First-principles data

Fe2NpSi2 (I4/mmm, No. 139) / DFT-r2SCAN (remark: doubtful: it relaxed to a cell whose proportions differ from the given one's by over 8%) / magnetic moment per atom: 1.8 μB per atom
PbS(110) (Fm-3m)/Bi2O2Se(103) (I4/mmm) heterostructure / r2SCAN+rVV10 with HSE06 band edges / VBM of PbS relative to Bi2O2Se: 0.848 eV
Ga3GeSr2 (Fmmm, No. 69) / DFT-r2SCAN / elastic stiffness C11: 142 GPa / elastic stiffness C12: 11.1 GPa / elastic stiffness C13: 28.5 GPa / elastic stiffness C22: 89.2 GPa / elastic stiffness C23: 11.8 GPa / elastic stiffness C33: 143 GPa
SiTiZr (P4/nmm, No. 129) / DFT-r2SCAN / worst-axis resistivity scaling figure of merit ρ_0 × λ: 27.3 ×10⁻¹⁶ Ω m²
amorphous S11Sb53Se30Te6 / r2SCAN+rVV10 (remark: a learned potential made the glass) / material density: 5.371 g/cm^3 / Young's modulus: 23.021 GPa / average atomic coordination: 2.731 / average bond length: 2.723 Å / formation energy relative to the pure elements: -0.087 eV atom⁻¹
Ag2NiRhF8 (P2/m) / r2SCAN+U / worst-axis resistivity scaling figure of merit ρ_0 × λ: 591 ×10⁻¹⁶ Ω m² / current spin polarisation P: 100 %
AsCs2Tl (Amm2, No. 38) / r2SCAN+rVV10 / closest Tl–As contact distance: 2.78 Å / closest Cs–As contact distance: 3.73 Å
Li2O8P2Zr (P-3, No. 147) / DFT-HSE06 / calculated E_gap: 5.7 eV